DFT results

crystal & space group & method & net spin moment [Bohr magnetons per atom] \\
\hline
Tl2FePd3S6 & P-3m1 & DFT-r2SCAN & 0.00 \\